## La$_2$NiPt$_3$P$_4$ in P$\bar{4}$m2, #115
DFT (r2SCAN) results
intraband plasma frequency: 3.73 eV
RMS Fermi velocity: 5.65 ×10⁵ m/s
interconnect figure of merit ρλ: 20.8 ×10⁻¹⁶ Ω m²
minimum plasma energy ħω_p: 2.57 eV
largest intraband plasma frequency: 4.20 eV
best-axis ρλ: 16.2 ×10⁻¹⁶ Ω m²